DFT results

Q: What does r2SCAN+rVV10 give for Tl2(BH4)Br (R3m)?
A: The unit cell volume (hexagonal axes) is 444.2 Å³ and the number of atoms in the cell is 24.

Q: What does AM05 give for hexagonal CsNaTe (P-6m2)?
A: The unit cell volume is 130.7 Å³ and the number of atoms in the cell is 3.

Q: What does HSE06 give for hexagonal MoSi2N4 (P-6m2)?
A: The unit cell volume is 83.65 Å³ and the number of formula units Z is 1.

Q: What does r2SCAN give for tetragonal SrAgGaGe2 (I-4m2)?
A: The unit cell volume (Z = 2) is 216.4 Å³.